{"compound": "WMgO₄", "space_group": "Pbcn", "method": "r2SCAN meta-GGA", "formation energy [eV per atom]": -2.60, "experimental value": "WMgO4 (P2/c): formation enthalpy -366.3 kcal/mol (298 K)"}
{"compound": "geikielite (MgTiO3)", "space_group": "R-3", "method": "BEEF-vdW, with its ensemble's spread", "formation energy [eV per atom]": -2.99, "experimental value": "formation enthalpy -1572.6 kJ/mol (geikielite, 298.15 K)"}
{"compound": "Pb7SnTe8", "space_group": "Fm-3m", "method": "r²SCAN+rVV10", "formation energy [eV per atom]": -0.46}
{"compound": "CdHf₃C₂", "space_group": "P6₃/mmc", "method": "BEEF-vdW", "formation energy [eV per atom]": -0.75}